formula; symmetry; functional; result
Cs2AgBiCl6 double perovskite; Fm-3m; DFT-PBEsol; "conventional cell volume 1218 Å³; number of formula units Z 4"
RbCu2F5; C2/c; r²SCAN+rVV10; "conventional cell volume (32 atoms) 452.5 Å³; volume per atom 14.14 Å³"
ZnCo₁₄Fe; Amm2; DFT-r2SCAN; "conventional cell volume 350.4 Å³; number of formula units Z 2"
Cd₅OS₄; I4̄; DFT-r2SCAN; conventional cell volume (Z = 2) 464.0 Å³
Al₂RuZr; F4̄3m; DFT-r2SCAN; "conventional cell volume 253.9 Å³; number of formula units Z 4"
AuK₂Br₅; I4mm; MS1; "conventional cell volume 557.1 Å³; number of formula units Z 2; volume per atom 34.82 Å³"
LaPbO₂F; P2₁/m; DFT-PBEsol; "conventional cell volume 194.3 Å³; number of formula units Z 2"
V2SBr4; C2/c; r²SCAN+U+rVV10; "conventional cell volume (Z = 4) 812.3 Å³; volume per atom 29.01 Å³"